First-principles data

crystal	symmetry	system	functional	remark	result
V2SiO4	Pnma	-	HSE06	-	largest absolute integrated magnetization in any V atomic sphere 2.28 μ_B
(10-14)-oriented Bi2Se surface	P-3m1	-	r2SCAN+rVV10	-	work function φ 4.0 eV
AgNiB2F8	P-3m1	-	LDA+U	doubtful: the average over energy may be far from the value at the Fermi level itself, and can even change the other way	DOS within ~0.4 eV of EF 0.313 states/eV per atom
Ni9Cr2Ti	P4/mmm	-	r2SCAN	-	bare plasma frequency ωpl 3.05 eV; √⟨v_F²⟩ 2.26 ×10⁵ m/s; ρ0λ product 15.6 ×10⁻¹⁶ Ω m²; plasma frequency along the direction where it is lowest 2.40 eV; Drude plasma energy (maximum over directions) 3.32 eV; resistivity–mean free path product along the best axis 12.9 ×10⁻¹⁶ Ω m²
amorphous Si88Mg12 oxynitride with 87% N	-	-	r2SCAN+rVV10	a learned potential made the glass	mass density 3.002 g/cm3; E-modulus 229.297 GPa; average cation coordination 4.059; mean bond length ⟨d⟩ 1.782 angstrom; formation energy E_f -1.314 eV atom⁻¹
Ca5ZnO6	C2/m	Ni on Zn's site	r2SCAN with HSE06 band edges	-	(2-/-) CTL above the VBM 4.79 eV; (2-/-) CTL below the CBM 0.36 eV
IrRb3F7	Cm	-	HSE06	-	theoretical direct gap Eg^dir 2.26 eV
FeNi7N	Pmma	-	r2SCAN	the magnetic order is undecided	net spin moment 0.0 μB/atom
Mg2HgBeTe4	R3m	-	PBEsol	-	C13 29.22 GPa; C33 80.74 GPa; C44 10.97 GPa; ν (Hill average) 0.347; isotropic aggregate VP 3.384 km/s; transverse acoustic velocity vT in polycrystalline form 1.636 km/s
Bi2Ca4S	I4_1/acd	-	r2SCAN+rVV10	-	6s orbital population per Bi atom (occupied states) 1.8; barycentre of the filled part of the Bi 6s band referenced to the valence band edge Ev -9.94 eV; 6p orbital population per Bi atom (occupied states) 4.9; barycentre of the filled part of the Bi 6p band referenced to the valence band edge Ev -1.36 eV; 3p orbital population per S atom (occupied states) 5.4; barycentre of the filled part of the S 3p band referenced to the valence band edge Ev -4.26 eV
Zn3NaKO4	Cm	under biaxial strain of +2.25% in the (001) plane	r2SCAN	-	strain energy 4.261 meV per atom; mean in-plane stress σ∥ (positive = tensile) 2.294 GPa
KNiInF6	P-31c	-	r2SCAN+U	-	in-plane electron effective mass m*ab 0.62 m_e; electron mass parallel to the c-axis 0.78 m_e
SnInPd2	Fm-3m	-	r2SCAN	-	spin polarization P of the electric current (P < 0 for minority spin) 0.00 %; ωp,min over all directions 6.52 eV; highest Drude plasma frequency along any direction 6.52 eV; resistivity × mean free path (ρλ) 12.0 10⁻¹⁶ Ω m²; ρ0λ along the optimal transport axis 12.0 10⁻¹⁶ Ω m²; highest ρλ among the transport axes 12.0 10⁻¹⁶ Ω m²
Cu2SrO3	Pmmn	under biaxial strain of -0.8% in the (010) plane	PET-MAD-S 1.6 (machine-learned potential)	-	average volume per atom 13 Å³ per atom
NbAgS2	P2_1/m	nonmagnetic calculation	r2SCAN+rVV10	-	average volume per atom 19 Å³ per atom
Mn2Ge2O7	C2/m	-	r2SCAN+U	-	a-axis hole effective mass 0.59 m_e; effective mass of holes in the b direction 1.1 m_e